Q: What does r2SCAN give for Hg5O4Br2 in Ibam?
A: The formation energy is -0.45 eV/atom.

Task: estimate the r2SCAN + spin-orbit coupling result for Mg2Co3MnS8 in R-3m.
Answer: spin magnetisation 0.19 T

Q: What does r2SCAN give for RhV3O9 in C2/c?
A: The elastic constant (C11) is 68.2 GPa, the elastic constant (C12) is 37.5 GPa, the elastic constant (C13) is 18.8 GPa, the elastic constant (C22) is 102 GPa, the elastic constant (C23) is 37.7 GPa and the elastic constant (C33) is 70.4 GPa.

Q: What does r2SCAN+rVV10 shifted to the HSE06 gap give for K4OIBr in I4mm?
A: The refractive index at long wavelengths is 1.66, the electronic permittivity is 2.75, the refractive index at 589 nm is 1.70, the birefringence at long wavelengths is 0.016, the birefringence at 589 nm is 0.015 and the onset of direct absorption at 1 per μm is 2.80 eV.

Q: What does r2SCAN give for Pb4Hf2Sb2O13 in Imm2?
A: The field gradient Vzz (Hf) is -12.3 ×10²¹ V/m², the field gradient's asymmetry (Hf) is 0.73, the quadrupole coupling size (Hf) is 999 MHz, the highest NQR line (Hf) is 202 MHz, the field gradient Vzz (Sb) is 7.84 ×10²¹ V/m² and the field gradient's asymmetry (Sb) is 0.12.

Q: What does r2SCAN + spin-orbit coupling give for orthorhombic RuB2 (remark: The undoped crystal's own electrons and holes change the coefficient by 10 μV/K or more up to 10²¹ per cm³ at 300 K, up to 10²¹ at 600 K and up to 10²¹ at 900 K, and the second set's often at heavier doping and lower temperature too. Those values, of which some even have their sign reversed, hang on the overlap, and on giving electrons and holes the same relaxation time. r2SCAN can close a real gap. HSE06 gives these bands no gap)?
A: The undoped Seebeck coefficient (300 K) is 0 μV/K, the undoped Seebeck coefficient (600 K) is -1 μV/K and the undoped Seebeck coefficient (900 K) is -3 μV/K.

Task: estimate the r2SCAN result for La3Cu2Au in P-3m1.
Answer: colour CIELAB (L*) 79, colour CIELAB (a*) -8, colour CIELAB (b*) 6 and colour CIELAB (C*) 10

Q: What does r2SCAN give for ordered Sn2.5Si0.5C2 in Cm?
A: The volume is 17.4 Å³/atom.